Simulation summary

r²SCAN+U+rVV10 shifted to the HSE06 gap run on BaCl8Sn2V in P-1 finished: 589 nm refractive index along an indicatrix axis inclined at 51° to b = 2.03, 589 nm refractive index along an indicatrix axis inclined at 47° to b = 2.06, n(589 nm) at 24° from c = 2.11
r²SCAN+U shifted to the HSE06 gap run on Li3TiV3O8 in C2/m finished: refractive index n for 589 nm light polarised almost normal to the a–b plane = 1.95, refractive index n at 9° from [100] (λ = 589 nm) = 2.19, refractive index for 589 nm light polarised parallel to the b-axis = 2.45
r²SCAN+U shifted to the HSE06 gap run on FeO12P3V2 in P-1 finished: n(589 nm) at 24° from c = 0.78, refractive index n at 45° from [100] (λ = 589 nm) = 1.43, 589 nm refractive index along an indicatrix axis inclined at 50° to b = 1.67
r²SCAN shifted to the HSE06 gap run on PaTeClO6 in Imma finished: refractive index at 589 nm for light polarized along a = 1.84, refractive index for 589 nm light polarised parallel to the b-axis = 1.80, refractive index along the c axis at 589 nm = 1.92
r²SCAN shifted to the HSE06 gap run on CsH5O12P3Re in P-1 finished: 589 nm refractive index along an indicatrix axis inclined at 26° to b = 1.61, refractive index n at 20° from [100] (λ = 589 nm) = 1.63, n(589 nm) at 27° from c = 1.83
r²SCAN shifted to the HSE06 gap run on In2K2O6Pt in C2/m finished: n(589 nm, E ⊥ ab) = 1.88, refractive index at 589 nm for light polarized along a = 2.08, refractive index for 589 nm light polarised parallel to the b-axis = 2.08
r²SCAN shifted to the HSE06 gap run on K2TlVO4 in Pmmn finished: refractive index at 589 nm for light polarized along a = 1.97, refractive index for 589 nm light polarised parallel to the b-axis = 2.00, refractive index along the c axis at 589 nm = 1.97
r²SCAN shifted to the HSE06 gap run on K2Li4O6U in P-3m1 finished: no(589 nm) = 1.79, refractive index along the c axis at 589 nm = 1.78
r²SCAN+U shifted to the HSE06 gap run on Li2MnO6Ru in C2 finished: refractive index at 589 nm nearly parallel to a* = 1.99, refractive index for 589 nm light polarised parallel to the b-axis = 2.95, n(589 nm) at 6° from c = 2.66
r²SCAN+rVV10 shifted to the HSE06 gap run on Bi2Ca2Ra2S in I4/mmm finished: no(589 nm) = 3.76, refractive index along the c axis at 589 nm = 3.79
r²SCAN+rVV10 shifted to the HSE06 gap run on C15H10F3NO2 in P21 finished: n(589 nm, E ⊥ ab) = 1.78, refractive index for 589 nm light polarised parallel to the b-axis = 1.95, refractive index at 589 nm for light polarized along a = 2.00
r²SCAN shifted to the HSE06 gap run on GdLiOS in P4/nmm finished: no(589 nm) = 2.29, refractive index along the c axis at 589 nm = 2.20
r²SCAN shifted to the HSE06 gap run on CaAu2(SO4)4 in C2/m finished: refractive index n at 21° from [100] (λ = 589 nm) = 1.69, n(589 nm) at 42° from c = 1.95, refractive index for 589 nm light polarised parallel to the b-axis = 2.02
r²SCAN+rVV10 shifted to the HSE06 gap run on BrCdI in P3m1 finished: no(589 nm) = 2.24, refractive index along the c axis at 589 nm = 2.19
r²SCAN shifted to the HSE06 gap run on BiCuF5 in C2/c finished: refractive index for 589 nm light polarised parallel to the b-axis = 1.57, refractive index along the c axis at 589 nm = 1.63, n(589 nm) for E ⊥ bc = 1.70
r²SCAN+rVV10 shifted to the HSE06 gap run on C4H10I3NOPb in P212121 finished: refractive index at 589 nm for light polarized along a = 2.20, refractive index for 589 nm light polarised parallel to the b-axis = 2.16, refractive index along the c axis at 589 nm = 2.07
r²SCAN shifted to the HSE06 gap run on YO(OH) in P21/m finished: n(589 nm, E ⊥ ab) = 1.82, refractive index for 589 nm light polarised parallel to the b-axis = 1.87, refractive index at 589 nm for light polarized along a = 1.87
r²SCAN+rVV10 shifted to the HSE06 gap run on Na2SrP2S6·8H2O in C2/c finished: n(589 nm) at 28° from c = 1.86, refractive index n at 54° from [100] (λ = 589 nm) = 1.91, refractive index for 589 nm light polarised parallel to the b-axis = 1.91
r²SCAN shifted to the HSE06 gap run on defect chalcopyrite Ga2Se4Zn finished: no(589 nm) = 2.77, refractive index along the c axis at 589 nm = 2.78
r²SCAN+rVV10 shifted to the HSE06 gap run on AgCrO4 in P2_1/c finished: n(589 nm) at 9° from c = 1.52, refractive index for 589 nm light polarised parallel to the b-axis = 2.28, refractive index at 589 nm nearly parallel to a* = 2.64
r²SCAN+rVV10 shifted to the HSE06 gap run on AuO8Tc2Tl in C2/m finished: n(589 nm) at 4° from c = 2.42, refractive index at 589 nm nearly parallel to a* = 2.98, refractive index for 589 nm light polarised parallel to the b-axis = 4.77
r²SCAN+rVV10 shifted to the HSE06 gap run on Ba2ZnAs2 in Cmc21 finished: refractive index at 589 nm for light polarized along a = 3.52, refractive index for 589 nm light polarised parallel to the b-axis = 3.58, refractive index along the c axis at 589 nm = 3.51
r²SCAN+rVV10 shifted to the HSE06 gap run on La2OSe2 in Cmc2_1 finished: refractive index at 589 nm for light polarized along a = 2.64, refractive index for 589 nm light polarised parallel to the b-axis = 2.61, refractive index along the c axis at 589 nm = 2.64
r²SCAN+U+rVV10 shifted to the HSE06 gap run on RbBiCo2Cl8 in R-3 finished: no(589 nm) = 1.92, refractive index along the c axis at 589 nm = 1.94